Computed values

crystal, space group, theory, result
SrPdP, P2₁3, r2SCAN, Sr 4d partial density of states at the Fermi level per eV per Sr atom 0.16; Pd 4d partial density of states at the Fermi level per eV per Pd atom 0.16; P 3p partial density of states at the Fermi level per eV per P atom 0.21
CsKCdO2, C2/m, MACE-MPA-0 (machine-learned potential), ΔHf -1.2 eV per atom
Rb₂AuBr₅, I4mm, r2SCAN + spin-orbit coupling, energy separation of the spin-split valence bands 8 meV; valence-band spin-splitting coefficient α 0.24 eV Å; spin-splitting energy ΔE (CB) 9 meV
NbVMo₂, P4/mmm, r2SCAN, resistivity ρ at 300 K 5 μΩ-cm